| Crystal | Symmetry | Method | ρ$_{calc}$ [g/cm³] | Formation energy with respect to competing phases [meV per atom] | Cohesive energy E$_c$ [eV/atom] |
|---|---|---|---|---|---|
| tetragonal MgBa$_2$F$_6$ | I4/mmm | DFT-r2SCAN | 5.14 | 6 | 5.30 |